DFT results

Calculations on SrIrPdSi2 [I-4m2] with r2SCAN yield a nearest-neighbour Ir–Si distance of 2.43 Å, a nearest-neighbour Pd–Si distance of 2.43 Å and a nearest-neighbour Sr–Si distance of 3.25 Å.
With r2SCAN, we obtain for the cesium potassium protactinium fluoride Cs2KPaF8 [#119] a nearest-neighbour Pa–F distance of 2.22 Å, a nearest-neighbour K–F distance of 2.86 Å and a nearest-neighbour Cs–F distance of 2.92 Å.
With r2SCAN+U, we obtain for the strontium iron oxide Sr2FeO4 [#14] a nearest-neighbour Fe–O distance of 1.76 Å and a nearest-neighbour Sr–O distance of 2.45 Å.
With r2SCAN, we obtain for Hf3NbFe2 intermetallic [#123] a nearest-neighbour Hf–Fe distance of 2.70 Å and a nearest-neighbour Hf–Nb distance of 3.02 Å.
Calculations on AcScO2Se [#99] with r2SCAN yield a nearest-neighbour Sc–O distance of 2.12 Å, a nearest-neighbour Ac–O distance of 2.51 Å and a nearest-neighbour Sc–Se distance of 2.62 Å.
With r2SCAN, we obtain for La2ScNi3Ge4 [P-4m2] a nearest-neighbour Ni–Ge distance of 2.41 Å, a nearest-neighbour Sc–Ge distance of 2.67 Å and a nearest-neighbour La–Ge distance of 3.20 Å.
With r2SCAN+U, we obtain for the rubidium beryllium uranium chloride RbBe2UCl8 [#148] a nearest-neighbour Be–Cl distance of 1.93 Å, a nearest-neighbour U–Cl distance of 2.79 Å and a nearest-neighbour Rb–Cl distance of 3.63 Å.
With r2SCAN, we obtain for Fe2NiGa intermetallic [#139] a shortest Fe–Fe bond length of 2.49 Å and a nearest-neighbour Ni–Ga distance of 2.49 Å.
Calculations on Tl2TiCl5F [I4mm] with r2SCAN+rVV10 yield a nearest-neighbour Ti–F distance of 1.81 Å, a nearest-neighbour Ti–Cl distance of 2.35 Å and a nearest-neighbour Tl–Cl distance of 3.36 Å.
With r2SCAN+rVV10, we obtain for CsPmSnS3 [P21/m] a nearest-neighbour Sn–S distance of 2.51 Å, a nearest-neighbour Pm–S distance of 2.76 Å and a nearest-neighbour Cs–S distance of 3.49 Å.
With r2SCAN+rVV10, we obtain for K2PtI4Cl2 [#12] a nearest-neighbour Pt–Cl distance of 2.35 Å, a nearest-neighbour Pt–I distance of 2.68 Å and a nearest-neighbour K–Cl distance of 3.18 Å.
With r2SCAN, we obtain for the lead osmium oxide Pb2OsO5 [#71] a nearest-neighbour Os–O distance of 1.91 Å and a nearest-neighbour Pb–O distance of 2.40 Å.
Calculations on the rubidium iridium osmium oxide RbIrOsO6 [#74] with r2SCAN yield a nearest-neighbour Os–O distance of 1.87 Å, a nearest-neighbour Ir–O distance of 1.92 Å and a nearest-neighbour Rb–O distance of 3.02 Å.
Calculations on Ba2Au6GeSb [#12] with r2SCAN yield a nearest-neighbour Au–Ge distance of 2.58 Å, a nearest-neighbour Au–Sb distance of 2.82 Å and a nearest-neighbour Ba–Au distance of 3.32 Å.
With r2SCAN+U, we obtain for Li3Cr3TiO8 [R-3m] a nearest-neighbour Ti–O distance of 1.95 Å, a nearest-neighbour Cr–O distance of 2.00 Å and a nearest-neighbour Li–O distance of 2.15 Å.
With r2SCAN, we obtain for Sr2MgAg2 [C2/c] a nearest-neighbour Mg–Ag distance of 2.88 Å and a nearest-neighbour Sr–Ag distance of 3.37 Å.
With r2SCAN, we obtain for the barium indium tungsten oxide Ba3In2WO9 [#164] a nearest-neighbour W–O distance of 1.93 Å, a nearest-neighbour In–O distance of 2.09 Å and a nearest-neighbour Ba–O distance of 2.83 Å.
With r2SCAN+U, we obtain for MnNb(PO4)2 [#11] a nearest-neighbour P–O distance of 1.49 Å, a nearest-neighbour Nb–O distance of 2.02 Å and a nearest-neighbour Mn–O distance of 2.03 Å.
Calculations on C18H13BrSe [#2] with r2SCAN+rVV10 yield a nearest-neighbour C–H distance of 1.08 Å, a shortest C–C bond length of 1.37 Å, a nearest-neighbour C–Br distance of 1.91 Å and a nearest-neighbour C–Se distance of 1.93 Å.
With r2SCAN, we obtain for RuRh5Pt6 intermetallic [#71] a nearest-neighbour Rh–Pt distance of 2.71 Å, a shortest Rh–Rh bond length of 2.72 Å and a nearest-neighbour Ru–Rh distance of 2.72 Å.
Calculations on the lithium scandium aluminum sulfide Li2ScAlS4 [#74] with r2SCAN yield a nearest-neighbour Al–S distance of 2.45 Å, a nearest-neighbour Sc–S distance of 2.56 Å and a nearest-neighbour Li–S distance of 2.57 Å.
Calculations on the niobium arsenide NbAs [#194] with r2SCAN yield a nearest-neighbour Nb–As distance of 2.63 Å.
With r2SCAN+rVV10, we obtain for C17H38N4O3 [#1] a nearest-neighbour H–O distance of 0.98 Å, a nearest-neighbour H–N distance of 1.02 Å, a nearest-neighbour C–H distance of 1.09 Å and a nearest-neighbour C–N distance of 1.45 Å.
Calculations on the barium europium fluoride Ba3EuF10 [#2] with r2SCAN yield a shortest F–F bond length of 1.95 Å, a nearest-neighbour Eu–F distance of 2.15 Å and a nearest-neighbour Ba–F distance of 2.61 Å.
Calculations on Tl2Cu3(SeO3)6 [P-1] with r2SCAN+U yield a nearest-neighbour Se–O distance of 1.70 Å, a nearest-neighbour Cu–O distance of 1.92 Å and a nearest-neighbour Tl–O distance of 2.22 Å.
With r2SCAN, we obtain for BaAg2Zn2 [I4/mmm] a shortest Zn–Zn bond length of 2.63 Å, a nearest-neighbour Ag–Zn distance of 2.68 Å and a nearest-neighbour Ba–Ag distance of 3.47 Å.
Calculations on C14H10N2O6V [#2] with r2SCAN+rVV10 yield a nearest-neighbour H–O distance of 0.99 Å, a nearest-neighbour H–C distance of 1.08 Å, a nearest-neighbour C–O distance of 1.21 Å, a nearest-neighbour N–C distance of 1.33 Å, a shortest C–C bond length of 1.36 Å and a nearest-neighbour V–O distance of 1.59 Å.
Calculations on the niobium zinc germanide Nb4ZnGe [#124] with r2SCAN yield a shortest Ge–Ge bond length of 2.60 Å, a shortest Zn–Zn bond length of 2.60 Å and a nearest-neighbour Nb–Zn distance of 2.69 Å.
Calculations on the lithium chromium nitride Li9CrN5 [#2] with r2SCAN yield a nearest-neighbour Cr–N distance of 1.74 Å and a nearest-neighbour Li–N distance of 1.93 Å.
With r2SCAN+rVV10, we obtain for C2H8Cl6CuNZr [#14] a nearest-neighbour N–H distance of 1.03 Å, a nearest-neighbour H–C distance of 1.09 Å, a nearest-neighbour Cu–Cl distance of 2.24 Å, a nearest-neighbour H–Cl distance of 2.40 Å and a nearest-neighbour Zr–Cl distance of 2.40 Å.
Calculations on Mg5Rh2Zn5 [C2/m] with r2SCAN yield a nearest-neighbour Rh–Zn distance of 2.51 Å and a nearest-neighbour Mg–Zn distance of 2.67 Å.
Calculations on the lithium iridium oxide LiIr3O8 [#14] with r2SCAN yield a nearest-neighbour Ir–O distance of 1.88 Å and a nearest-neighbour Li–O distance of 2.00 Å.